Computed values

According to r2SCAN+rVV10 with HSE06 band edges, a vanadium atom occupying a Hf lattice site in 1T-hafnium disulphide [P-3m1, no. 164] has a (0/1+) CTL above the VBM of 0.31 eV, a (0/1+) CTL below the CBM of 1.55 eV, a (1-/0) CTL above the VBM of 0.67 eV, a (1-/0) CTL below the CBM of 1.19 eV, a (2-/1-) CTL above the VBM of 1.51 eV and a (2-/1-) CTL below the CBM of 0.34 eV.
According to r2SCAN shifted to the HSE06 gap, Ac3Ga5SnO14 [P321] has a long-wavelength index of refraction of 1.86, a high-frequency relative permittivity of 3.48, a real refractive index (589 nm) of 1.89, an optical anisotropy Δn in the long-wavelength limit of 0.015, an optical anisotropy Δn (589 nm) of 0.015 and an Abbe coefficient of 46.
According to DD-r2SCANH, wurtzite zinc(II) sulfide (under +2.25% shear between [0001] and [11-20]) has a theoretical smallest direct gap of 3.883 eV. Measurements on unstrained ZnS (2H, P63mc) find a band gap of 3.91 eV (2 K, gap at Gamma).
At the HSE level, Na<sub>2</sub>Mn<sub>2</sub>PaTe<sub>6</sub> [C2/m, no. 12] shows a theoretical single-spin-channel band gap of 2.03 eV.
At the r²SCAN level, ZnGa<sub>2</sub>Se<sub>2</sub>S<sub>2</sub> [P1, no. 1] shows a normalized first moment of the occupied Se 4p projected density of states about the VBM of -2.18 eV, a 3p-projected electron count per S site in the occupied bands of 4.7 and a normalized first moment of the occupied S 3p projected density of states about the VBM of -2.62 eV.
According to SevenNet-0 (machine-learned potential), BaFe2Ga5 [Immm] has a ΔE<sub>f</sub> of -0.22 eV atom⁻¹.
According to HSE, Fr<sub>2</sub>GeF<sub>6</sub> [P-3m1, no. 164] has a theoretical VBM–CBM gap of 8.20 eV.
At the r2SCAN+rVV10 level, La<sub>6</sub>NiSb<sub>2</sub> [P-62m, no. 189] shows an absolute value of eQV_zz/h at the antimony nucleus of 26.4 MHz and a highest Sb NQR frequency of 7.35 MHz.
At the a calculation of effective masses (r2SCAN on HSE06's structure, without spin-orbit coupling) level, sodium zinc orthosilicate (Na<sub>2</sub>ZnSiO<sub>4</sub>) [Pc, no. 7] shows a conduction-band density of states effective mass of 0.44 m_0, a DOS effective mass m<sub>d</sub>* for holes of 10.32 m_0, an average effective mass of holes of 5.52 m_0, a smallest vertical gap to the next band up among states near the conduction band edge of 3.15 eV, an effective electron mass m<sub>n</sub>* in the direction of lowest mass of 0.43 m_0 and a heaviest principal electron mass of 0.45 m_0.
According to rigid-ion Morse (force field), rock-salt CaO [Fm-3m] (+1.5% uniaxial strain along [110]) has a lowest ω<sub>opt</sub>(Γ) (< 0 if imaginary) of 374.7 1/cm.
At the HSE06+SOC level, In<sub>x</sub>Ga<sub>1−x</sub>P (x = 0.875)/CdS, coherently strained to (110)-oriented In<sub>0.875</sub>Ga<sub>0.125</sub>P shows a VBO (In<sub>0.875</sub>Ga<sub>0.125</sub>P − CdS) of 0.904 eV, a theoretical band gap E<sub>g</sub> of In<sub>0.875</sub>Ga<sub>0.125</sub>P of 1.444 eV and a theoretical band gap E<sub>g</sub> of CdS of 2.105 eV.
According to r²SCAN, Sr<sub>3</sub>AlO [Pm-3m, no. 221] has a density of states within about 0.4 eV of the Fermi energy of 0.665 states/eV per atom.
According to r²SCAN, SrAgGa2Al [I-4m2] has a resistivity–mean free path product along the worst axis of 16.1 ×10⁻¹⁶ Ω m².
According to r2SCAN+SOC, Ca<sub>5</sub>Ge<sub>2</sub>N<sub>6</sub> [C2/m, no. 12] has a valence-band spin-splitting energy of 0.00 meV, a spin-splitting coefficient α<sub>VB</sub> of 0.00 eV Å, a conduction band spin-splitting energy of 0.00 meV and a k-linear conduction-band spin-splitting coefficient of 0.00 eV Å.
At the r²SCAN level, YCuOBr2 [Cmme] shows a cell volume per atom of 22.9 Å3/atom.
At the SevenNet-0+D3(BJ) (machine-learned potential) level, In7PAs6 [R3m] shows a lowest ω<sub>opt</sub>(Γ) (< 0 if imaginary) of 22.64 1/cm.
At the r2SCAN with HSE06 band edges level, O vacancy in scheelite SrWO4 [I41/a] (in the growth that favours it most) (remark: further charges may be stable) shows an E<sub>f</sub>(q = +2, E<sub>F</sub> = E<sub>VBM</sub>) of -3.85 eV, an E<sub>f</sub>(q = +1, E<sub>F</sub> = E<sub>VBM</sub>) of -1.43 eV and an E<sub>f</sub>(q = 0, E<sub>F</sub> = E<sub>VBM</sub>) of 2.02 eV.
According to r2SCAN+rVV10, MgBe4Se5 [I-4] (temperature: 300) has a largest eigenvalue of κ<sub>lat</sub> (r2SCAN, phonon BTE, T = 300 K) of 28.91 W m-1 K-1, an isotopically pure average lattice thermal conductivity at room temperature (r2SCAN, BTE) of 34.33 W m-1 K-1, a 4ph scattering rate Γ<sub>4ph</sub> normalised by the total rate for heat-carrying modes at room temperature (BTE with r2SCAN force constants) of 5.7 %, a phonon mean-free-path at a normalised accumulated thermal conductivity of 0.5 at room temperature (Peierls–Boltzmann equation, r²SCAN) of 174.5 nm, a κ<sub>ph</sub>,a (300 K, r2SCAN BTE) of 28.91 W m-1 K-1 and a r2SCAN lattice thermal conductivity κ<sub>L</sub> in the b direction at room temperature from the phonon Boltzmann equation of 28.91 W m-1 K-1.
At the GGA-PBEsol level, MgHgS2 [R3m] (at 2 GPa) shows a cell volume per atom of 23.2 Å3/atom.
According to r2SCAN with HSE06 band edges, a N atom occupying a S lattice site (N<sub>S</sub>) in CuScHfS<sub>4</sub> [Imma, no. 74] (Wyckoff site 8h, x = 0, y = 0.01, z = 0.25, growth conditions giving the lowest defect formation energy) has a ΔH<sub>f</sub> (E<sub>F</sub> = E<sub>VBM</sub> + E<sub>g</sub>/2) of 1.37 eV.
According to r2SCAN+U, Na<sub>6</sub>MnCl<sub>8</sub> [Fm-3m, no. 225] has a F<sub>vib</sub> including zero-point energy at 50 K of 28 meV atom⁻¹, a F<sub>vib</sub> including zero-point energy at 100 K of 24 meV atom⁻¹, a F<sub>vib</sub> including zero-point energy at 200 K of 4 meV atom⁻¹, a F<sub>vib</sub> including zero-point energy at 298 K of -28 meV atom⁻¹, a F<sub>vib</sub> including zero-point energy at 600 K of -167 meV atom⁻¹ and a F<sub>vib</sub> including zero-point energy at 1000 K of -411 meV atom⁻¹.
According to GGA-PBEsol, AlB<sub>2</sub>P<sub>2</sub>As [Imm2, no. 44] (at a pressure of 5 GPa) has a lowest ω<sub>opt</sub>(Γ) (< 0 if imaginary) of 97.11 1/cm.
According to r²SCAN, Y<sub>2</sub>Rh<sub>5</sub>GaB<sub>2</sub> [P4/mbm, no. 127] has a reflectivity (450 nm) of 45 %, a reflectivity (550 nm) of 49 %, a reflectivity (633 nm) of 49 % and a reflectivity (650 nm) of 49 %.
According to r²SCAN, MoFeCo<sub>6</sub> [P4/mmm, no. 123] has a V<sub>zz</sub>(Mo) of -0.75 ×10²¹ V/m², an asymmetry parameter η of the Mo EFG tensor of 0.00, an absolute value of eQV_zz/h at the molybdenum nucleus of 0.396 MHz, a highest Mo NQR frequency of 0.119 MHz, a V<sub>zz</sub>(Fe) of 0.59 ×10²¹ V/m² and an asymmetry parameter η of the Fe EFG tensor of 0.00.